ScAlF6 [No. 225]
functional: PBE0
unit cell volume (32 atoms): 445.1 Å³

LiBeB3N4 [No. 187]
functional: r2SCANh
unit cell volume: 85.59 Å³
number of formula units Z: 1

Cs2TiCu2Po4 [No. 21]
functional: r2SCAN+rVV10
unit cell volume (Z = 2): 613.1 Å³

NpSc5Ru6 [No. 65]
functional: r2SCAN
unit cell volume (24 atoms): 400.1 Å³
volume per atom: 16.67 Å³

Ag3AuO2 [No. 166]
functional: LAK
unit cell volume (hexagonal axes): 345.5 Å³
number of atoms in the cell: 18
volume per atom: 19.19 Å³

YScAlN3 [No. 44]
functional: PET-OMat-S (machine-learned potential)
unit cell volume (Z = 2): 141.0 Å³
volume per atom: 11.75 Å³

CsScS2 [R-3m]
functional: SevenNet-l3i5 (machine-learned potential)
unit cell volume (hexagonal axes, 12 atoms): 313.2 Å³

hexagonal La2O2S [No. 164]
functional: PBE+D3(BJ)
unit cell volume (5 atoms): 98.21 Å³
volume per atom: 19.64 Å³

InGaO2 [P-6m2]
functional: PBE+D3(BJ)
unit cell volume: 119.0 Å³
number of atoms in the cell: 8
volume per atom: 14.88 Å³

Au3GeSb [No. 2]
functional: r2SCAN
remark: doubtful
unit cell volume: 216.4 Å³
number of formula units Z: 2

AlBNAs [P-6m2]
functional: rev-vdW-DF2
unit cell volume (Z = 1): 63.67 Å³

Nd8BiO4(AsO4)7 [No. 1]
functional: HSE06
unit cell volume (Z = 1): 653.3 Å³
volume per atom: 13.61 Å³

NaBe4N3 [No. 123]
functional: r2SCAN
unit cell volume (Z = 1): 65.52 Å³

MgMn4Se2Te3 [No. 119]
functional: r2SCAN
unit cell volume (20 atoms): 593.9 Å³

Y3AlVS7 [No. 173]
functional: r2SCAN
unit cell volume (Z = 2): 494.4 Å³
volume per atom: 20.60 Å³

Mo3WTe8 [No. 44]
functional: rev-vdW-DF2
unit cell volume: 609.0 Å³
number of atoms in the cell: 24

CdHg2Te3 [P3m1]
functional: r2SCAN
unit cell volume: 212.6 Å³
number of formula units Z: 1
volume per atom: 35.43 Å³

Kr [P63/mmc]
functional: rVV10
unit cell volume: 84.52 Å³
number of atoms in the cell: 2

Ba2Sr2Bi2O [No. 139]
functional: PBEsol+D3
unit cell volume: 467.0 Å³
number of atoms in the cell: 14

La4Ga3Si5 [No. 8]
functional: r2SCAN
unit cell volume (Z = 2): 537.7 Å³

HfMoSn [No. 139]
functional: r2SCAN+SOC
unit cell volume: 242.5 Å³
number of formula units Z: 4

Ta7Pd [No. 200]
functional: M06-SX
unit cell volume: 144.0 Å³
number of atoms in the cell: 8
volume per atom: 18.00 Å³

BaAg2NbS4 [No. 23]
functional: PBEsol
unit cell volume (16 atoms): 373.8 Å³
volume per atom: 23.36 Å³

In4PAsSb2 [No. 160]
functional: PET-OMAD-S (machine-learned potential)
unit cell volume (hexagonal axes): 733.4 Å³
number of formula units Z: 3

MnFeIrGe [No. 31]
functional: r2SCAN
unit cell volume: 106.1 Å³
number of atoms in the cell: 8

SiGe [P-6m2]
functional: r2SCAN
unit cell volume: 171.3 Å³
number of atoms in the cell: 8

Ge11Sn5 [No. 156]
functional: r2SCAN
unit cell volume (16 atoms): 425.5 Å³
volume per atom: 26.59 Å³

KCu2TeCl8 [No. 2]
functional: r2SCAN+U+rVV10
unit cell volume: 314.5 Å³
number of formula units Z: 1

GdCuO2 [No. 166]
functional: HSE06
unit cell volume (hexagonal axes, 12 atoms): 193.2 Å³
volume per atom: 16.10 Å³

LaGdO2Te [No. 156]
functional: MACE-MPA-0 (machine-learned potential)
unit cell volume: 106.4 Å³
number of atoms in the cell: 5

Rb2AgInBr5Cl [No. 107]
functional: PET-MAD-S 1.6 (machine-learned potential)
unit cell volume: 643.6 Å³
number of atoms in the cell: 20

CsLaP4O12 [No. 4]
functional: optB88-vdW
unit cell volume (Z = 2): 591.1 Å³